DFT (PBEsol) run on cubic Al4LaO12Sc3 (space group Im-3m, No. 229) finished: unit-cell volume = 389.8 Å³, number of atoms in the cell = 40
PBE+D3(BJ) run on trigonal GeS7SeSn3 (space group P3m1, No. 156) finished: unit-cell volume = 266.0 Å³, number of atoms in the cell = 12, volume per atom = 22.17 Å³